DFT results

Si6C5Ge (P3m1) by rev-vdW-DF2 => unit-cell volume 148.8 Å³, number of atoms in the cell 12, volume per atom 12.40 Å³
GaSc3O6 (R3, No. 146) by PET-MAD-S 1.6 (machine-learned potential) => unit-cell volume (hexagonal axes, Z = 3) 334.9 Å³, volume per atom 11.16 Å³
NbRh4Ge (P4/mmm, No. 123) by r2SCAN meta-GGA => unit-cell volume 171.1 Å³, number of atoms in the cell 12
Sr2ZrHfO6 (P4/mmm, No. 123) by PET-OMat-S (machine-learned potential) => unit-cell volume 143.6 Å³, number of formula units Z 1
Ca2HfTaAs4 (P2/m) by r2SCAN meta-GGA => unit-cell volume (Z = 1) 175.0 Å³
Na2LiRhH6 (P-3m1, No. 164) by r2SCAN+rVV10 => unit-cell volume 112.9 Å³, number of atoms in the cell 10
cubic GaV4S8 by B3LYP => unit-cell volume 1014 Å³, number of atoms in the cell 52
Rb2PrPmSe4 (P2/m) by r2SCAN+rVV10 => unit-cell volume (8 atoms) 257.9 Å³, volume per atom 32.24 Å³
Al3B4P5As2 (Imm2, No. 44) by DFT (PBEsol) => unit-cell volume (28 atoms) 437.2 Å³
RbK2IBr4 (C2/c, No. 15) by r2SCAN+rVV10 => unit-cell volume (32 atoms) 1268 Å³
LuCu3ZnS4 (Cc, No. 9) by r2SCAN meta-GGA => unit-cell volume (36 atoms) 645.1 Å³
Pb4HgSe5 (C2/m) by DFT (PBEsol) => unit-cell volume 546.1 Å³, number of atoms in the cell 20
SiCl4 (C2/c, No. 15) by HSE06+D3 (remark: doubtful: two programs disagree under rev-vdW-DF2) => unit-cell volume 625.5 Å³, number of formula units Z 4
In2Al2P3As (Pmm2) by PET-OMat-S (machine-learned potential) => unit-cell volume (8 atoms) 192.8 Å³
BaMnF4 (Cmc21, No. 36) by MS2 => unit-cell volume (Z = 4) 381.8 Å³
Sc3ZnO (Pm-3m) by SevenNet-l3i5 (machine-learned potential) => unit-cell volume 84.22 Å³, number of atoms in the cell 5
Y3Mg3CuAgZn (P-6, No. 174) by r2SCAN meta-GGA => unit-cell volume (9 atoms) 202.6 Å³
YCd2NbO6 (R3, No. 146) by DFT-LDA => unit-cell volume (hexagonal axes, Z = 3) 382.0 Å³
Ni4AuIn3 (P4/mmm, No. 123) by r2SCAN+rVV10 => unit-cell volume (8 atoms) 116.1 Å³, volume per atom 14.51 Å³
LiMgZn12AlGeF32 (P1) by r2SCAN+rVV10 => unit-cell volume (48 atoms) 537.1 Å³
PtAu3 (P4/mmm) by MACE-MPA-0 (machine-learned potential) => unit-cell volume (4 atoms) 69.58 Å³
Na5Li3Te4 (P-43m) by PBEsol+D3(BJ) => unit-cell volume (12 atoms) 323.7 Å³
Cu(NO3)2 (P41212, No. 92) by r2SCAN+U+rVV10 => unit-cell volume 419.0 Å³, number of atoms in the cell 36, volume per atom 11.64 Å³
TaRh2Cu (P4/mmm) by DFT-LDA => unit-cell volume 54.25 Å³, number of formula units Z 1, volume per atom 13.56 Å³
CdSc8S4 (I4/m, No. 87) by r2SCAN meta-GGA => unit-cell volume 537.4 Å³, number of formula units Z 2
Ti2TaMoAl12 (P4/mmm, No. 123) by EAM (force field) (remark: doubtful: it relaxed to a cell whose proportions differ from the given one's by over 8%) => unit-cell volume (Z = 1) 270.0 Å³, volume per atom 16.88 Å³
BiNbTe4 (Imma, No. 74) by r2SCAN meta-GGA => unit-cell volume (Z = 4) 831.8 Å³
TiPt4Al3 (I4/mmm, No. 139) by N12 => unit-cell volume (Z = 2) 234.0 Å³, volume per atom 14.63 Å³
LuVBi2 (P21/m, No. 11) by r2SCAN+rVV10 => unit-cell volume 1289 Å³, number of formula units Z 12
Sn6Si3C (R3m) by r2SCAN meta-GGA => unit-cell volume (hexagonal axes) 794.1 Å³, number of formula units Z 3
CSi5 (C222, No. 21) by MS0 => unit-cell volume 393.5 Å³, number of formula units Z 4, volume per atom 16.39 Å³
Ag2HgSnS3Te (Cm) by DFT (PBEsol) => unit-cell volume 412.6 Å³, number of formula units Z 2, volume per atom 25.78 Å³